Calculated properties

Ba2ZrTiO6 (Fm-3m) by DFT-PBEsol -> unit cell volume 542.4 Å³, number of formula units Z 4
O6 Sn1 Ti2 (P3̄1m) by r2SCANh -> cell volume V 95.85 Å³, number of formula units Z 1